DFT results

Ta2TiMoSi4 (space group No. 25), -0.5% strain applied along the [010] axis by r2SCAN => a-axis lattice constant 3.000 Å, cell parameter along the b axis 7.873 Å, lattice parameter c 5.179 Å, calculated density 8.389 g cm⁻³, average nearest-neighbor distance 2.584 Å, minimum distance from Mo to its nearest neighbors 2.550 Å